We ran PBEsol on Mg6In2N [P4/mmm] and found that its volume of the unit cell is 170.5 Å³ and its number of atoms in the cell is 9.

We ran r2SCAN on BaCaLaBiO6 [P-1] and found that its volume of the unit cell is 320.8 Å³ and its number of formula units Z is 2.

When MnFeSi5 [Cmcm] is calculated with r2SCAN, the volume of the unit cell (56 atoms) is 731.4 Å³.

When IrCo6Ni5 [Immm] is calculated with PET-OMat-S (machine-learned potential), the volume of the unit cell is 269.0 Å³ and the number of atoms in the cell is 24.

When RhCu3Ag2 [Amm2] is calculated with HSE06, the volume of the unit cell (Z = 2) is 170.3 Å³.

We ran r2SCAN on Sr3CrO6 [Cmc2_1] and found that its volume of the unit cell (40 atoms) is 690.0 Å³ and its volume per atom is 17.25 Å³.

We ran r2SCAN on Gd3BiO3 [C2/m] and found that its volume of the unit cell (Z = 4) is 549.6 Å³ and its volume per atom is 19.63 Å³.

When BaMgGe [F-43m] is calculated with SevenNet-l3i5 (machine-learned potential), the volume of the unit cell (12 atoms) is 397.0 Å³.

When La2ZrO5 [Pnma] is calculated with r2SCAN, the volume of the unit cell is 528.3 Å³, the number of formula units Z is 4 and the volume per atom is 16.51 Å³.

When Al7As3Bi4 [R3m] is calculated with PBEsol, the volume of the unit cell (hexagonal axes) is 1169 Å³ and the number of atoms in the cell is 42.

When Co4NiGe [P-6m2] is calculated with MACE-MPA-0 (machine-learned potential), the volume of the unit cell is 68.64 Å³, the number of formula units Z is 1 and the volume per atom is 11.44 Å³.

We ran r2SCAN+U on PuVO5 [C2/c] and found that its volume of the unit cell (28 atoms) is 446.6 Å³.